Computed values

Compound & Space group & Case & Theory & Remark & Result \\
\hline
Ti$_9$Hf$_6$KRbC$_{12}$O$_6$ & P312 & - & PBEsol & - & energy of formation -1.53 eV per atom \\
Ba3Pt2InO9 & P63/mmc & - & r²SCAN & - & magnetisation 0.045 T; spin polarisation at Fermi level -54 % \\
Ge(111) (Fd$\bar{3}$m)/YF$_3$(101) (Pnma) heterojunction & - & - & r2SCAN+rVV10 with HSE06 band edges & - & valence offset (film less substrate) 6.79 eV; conduction offset (film less substrate) -2.85 eV \\
PaTh$_2$Na$_3$Te$_6$ & C2/m & - & r2SCAN+rVV10 & - & mean Bader basin volume (Na) 9.9 Å³; mean Bader basin volume (Th) 25.3 Å³; mean Bader basin volume (Pa) 25.6 Å³; mean Bader basin volume (Te) 46.1 Å³ \\
SrPdF6 & R-3 & holes & r2SCAN + SOC & The holes are so heavy that they may hop rather than move in bands, which the calculation assumes & Seebeck coefficient at 300 K (doping 1e+18 per cm³) 816 μV/K; Seebeck coefficient at 300 K (doping 1e+19 per cm³) 618 μV/K; Seebeck coefficient at 300 K (doping 1e+20 per cm³) 420 μV/K; Seebeck coefficient at 300 K (doping 1e+21 per cm³) 222 μV/K \\
GaPO4 & I-4 & - & r²SCAN & - & mean electron mass 0.56 electron masses \\
crystalline Au deposited on amorphous Al$_2$O$_3$, with 4.5 interfacial O atoms per nm² & - & - & r²SCAN & a learned potential made the glass & work function of the parted electrode 6.216 eV; unrelaxed work of separation 1.945 J/m² \\
GaIrMg & I4mm & - & LDA (VWN) & - & calculated band gap 0.00 eV \\
La$_2$SrS$_2$F$_4$ & I4/mmm & - & r²SCAN & - & bulk modulus 92 GPa \\
Mn$_{12}$Th & I$\bar{4}$m2 & - & r²SCAN & - & states at the Fermi level per eV per atom of its element (Th 6d) 1.75; states at the Fermi level per eV per atom of its element (Th 5f) 0.21; states at the Fermi level per eV per atom of its element (Mn 3d) 0.44 \\
GaInSSe & - & two-dimensional (2D) nanosheet, +1.5% in-plane biaxial strain & HSE06@PBE & - & ionization potential 5.87 eV \\
Bi$_3$Pd$_2$Ba & R$\bar{3}$m & neutral Bi interstitial, simulation box of 24 atoms & LDA & - & density of states within about 0.4 eV of the Fermi level 0.347 states/eV per atom \\
tetragonal RaCe2CoS5 & #140 & - & r²SCAN & - & electron density of states mass 2.9 m_e; effective density of conduction states at 300 K 1.2e+20 per cm³; distance to the next conduction band of its spin 0.08 eV; hole density of states mass 29 m_e; effective density of valence states at 300 K 3.8e+21 per cm³; distance to the next valence band of its spin 0.00 eV \\
Mn$_2$Ca$_2$As$_2$N & I4/mmm & - & r²SCAN & metallic, and in good metals electrons carry most of the heat & bulk over shear modulus 1.60; longitudinal sound speed 5.47 km/s; transverse sound speed 3.19 km/s; mean sound speed 3.54 km/s; Debye temperature 401 K; minimum lattice thermal conductivity 0.95 W/(m K) \\
Cr$_3$In$_2$O$_8$ & C2/m & - & r2SCAN+U & - & mean Bader charge (In) 2.00 e; mean Bader charge (Cr) 1.93 e; mean Bader charge (O) -1.22 e \\
Al$_2$InAgSc$_4$ & R$\bar{3}$m & - & r²SCAN & - & states at the Fermi level per eV per atom of its element (Sc 3d) 1.15; states at the Fermi level per eV per atom of its element (Ag 4d) 0.20; states at the Fermi level per eV per atom of its element (In 5s) 0.009; states at the Fermi level per eV per atom of its element (In 5p) 0.29; states at the Fermi level per eV per atom of its element (Al 3p) 0.22 \\